First-principles data

With DFT-r2SCAN, we obtain for monoclinic Ba₂Cu₅F₁₄ [C2/c] (remark: has imaginary modes) a min. phonon freq. (imag. as negative) of -27 cm⁻¹, a phonon cut-off frequency ν_max of 577 cm⁻¹ and a highest LO phonon frequency at Γ of 577 cm⁻¹.
Calculations on Na2BaMn(PO4)2 [P-3m1] with r2SCAN+U (remark: has imaginary modes) yield a min. phonon freq. (imag. as negative) of -126 cm⁻¹, a phonon cut-off frequency ν_max of 1148 cm⁻¹ and a highest LO phonon frequency at Γ of 1142 cm⁻¹.
With DFT-r2SCAN, we obtain for monoclinic BiCd₄O(BO₃)₃ [Cm] (remark: has imaginary modes) a min. phonon freq. (imag. as negative) of -46 cm⁻¹, a phonon cut-off frequency ν_max of 1344 cm⁻¹ and a highest LO phonon frequency at Γ of 1342 cm⁻¹.
Calculations on monoclinic Ca₂SiO₄ (dicalcium silicate) [P2₁/m] with DFT-r2SCAN (remark: has imaginary modes) yield a min. phonon freq. (imag. as negative) of -74 cm⁻¹, a phonon cut-off frequency ν_max of 1025 cm⁻¹ and a highest LO phonon frequency at Γ of 1025 cm⁻¹.